With r²SCAN+U, we obtain for CuNi9O10 (P-1, No. 2) a heat capacity per unit mass at constant volume and 298 K of 0.539 kJ/(kg K).
Calculations on Li3AlSiO5 (Pna21, No. 33) with DFT (r2SCAN) yield a heat capacity per unit mass at constant volume and 298 K of 1.04 kJ/(kg K).
With DFT (r2SCAN), we obtain for Ga3O3(AsO4) (R3m, No. 160) a heat capacity per unit mass at constant volume and 298 K of 0.500 kJ/(kg K).
Calculations on caesium tetrafluoroberyllate (Pnma, No. 62) with DFT (r2SCAN) yield a heat capacity per unit mass at constant volume and 298 K of 0.413 kJ/(kg K).
With r²SCAN+U, we obtain for vanadium difluoride (P42/mnm, No. 136) a heat capacity per unit mass at constant volume and 298 K of 0.702 kJ/(kg K).
With r²SCAN+rVV10, we obtain for CdAlCl4 (P-1, No. 2) a heat capacity per unit mass at constant volume and 298 K of 0.482 kJ/(kg K).
With DFT (r2SCAN), we obtain for orthorhombic beryllium silicon nitride (Pna21, No. 33) a heat capacity per unit mass at constant volume and 298 K of 0.770 kJ/(kg K).
With r²SCAN+rVV10, we obtain for H2S (Pbcm) a heat capacity per unit mass at constant volume and 298 K of 1.32 kJ/(kg K).
Calculations on Li2ZnGeSe4 (Pc, No. 7) with DFT (r2SCAN) yield a heat capacity per unit mass at constant volume and 298 K of 0.390 kJ/(kg K).
With r²SCAN+rVV10, we obtain for bis(thiourea) cadmium thiocyanate (P-1, No. 2) a heat capacity per unit mass at constant volume and 298 K of 0.805 kJ/(kg K).
Calculations on Zn2Ge2As3P (C2, No. 5) with DFT (r2SCAN) yield a heat capacity per unit mass at constant volume and 298 K of 0.345 kJ/(kg K).
Calculations on Sr2CaAlO4F (Fmmm, No. 69) with DFT (r2SCAN) yield a heat capacity per unit mass at constant volume and 298 K of 0.558 kJ/(kg K).
Calculations on Ba2AlSbSe5 (Cmc21, No. 36) with r²SCAN+rVV10 yield a heat capacity per unit mass at constant volume and 298 K of 0.262 kJ/(kg K).
Calculations on Ra3TiS5 (I4/mcm, No. 140) with r²SCAN+rVV10 yield a heat capacity per unit mass at constant volume and 298 K of 0.235 kJ/(kg K).
Calculations on Ba5CaTe6 (C2/m) with r²SCAN+rVV10 yield a heat capacity per unit mass at constant volume and 298 K of 0.197 kJ/(kg K).
Calculations on Mg3MoN4 (C2/m, No. 12) with DFT (r2SCAN) yield a heat capacity per unit mass at constant volume and 298 K of 0.631 kJ/(kg K).
With DFT (r2SCAN), we obtain for Ca4SiN4 (P21/c) a heat capacity per unit mass at constant volume and 298 K of 0.704 kJ/(kg K).